Formula	Space group	Functional	Remark	Result
MnPtFe	Imm2	GGA-PBE	not the ground state	total spin moment per formula unit 6.73 μB
W₃Sc₂O₁₂	P622	r2SCAN meta-GGA	-	total magnetic moment per formula unit 0.00 μB
Ga₁₆Ni₆PtTi₆	Fm3̄m	GGA-PBE	-	total magnetic moment 0.00 μB per formula unit
Au₅MgSr₁₂	Immm	r2SCAN meta-GGA	-	net moment 0.20 μB per formula unit
MnB	Cmcm	r2SCAN meta-GGA	-	total spin moment per formula unit 2.09 μB
Al₂OsFeTa₂	Cmcm	r2SCAN meta-GGA	-	total spin moment 2.25 μB per formula unit
NbLaNaKO₅	P4/nmm	r2SCAN meta-GGA	-	net moment 0.00 μB per formula unit
Th2PtSi3	Imm2	r2SCAN+rVV10	-	total magnetic moment 0.00 μB/formula unit